DFT results

When Ta14NbRh (Cmmm) is calculated with r2SCAN+DMFT at 600 K with a fixed double counting, paramagnetic, the paramagnet's gap by DMFT is 0.0 eV, the mass enhancement by DMFT is 1.01, the electronic heat capacity coefficient γ by DMFT, per formula unit is 36.5 mJ/(mol K²), the largest instantaneous local moment along one axis by DMFT is 1.69 μB and the paramagnet's largest lasting local moment along one axis by DMFT is 0.10 μB.